We ran r2SCAN+rVV10 on Ti2SnO5 (titanium tin oxide) (P21) and found that its unit-cell volume (32 atoms) is 405.4 Å³.